Task: estimate the r²SCAN+U result for the actinium cobalt hafnium oxide Ac$_{2}$CoHfO$_{6}$ (space group P2$_{1}$/c).
Answer: unit cell volume (Z = 2) 277.0 Å³